DFT results

(001) orthorhombic Mn2 Sc1 surface [Cmcm, No. 63], half a plane of Mn termination above Sc; DFT (r2SCAN); outer atoms move out from slab middle (Mn) 0.03 Å
rhombohedral Cm6ZrO12 [R-3, No. 148]; DFT (r2SCAN); site moments (Cm) 6.13 μB